Simulation summary

crystal	symmetry	functional	λ_e-ph	partial λ of the lowest three phonon branches relative to λ_tot [%]	superconducting critical temperature T_c [K]	superconducting Tc from anisotropic theory [K]	phonon-enhanced Sommerfeld coefficient [mJ/(K² mol of formula units)]	electronic density of states N(E_F) for both spin directions [per eV per atom]
GaHf4Ge	I422	PBEsol with spin–orbit coupling	0.34	23	0.00	0.00	13	0.67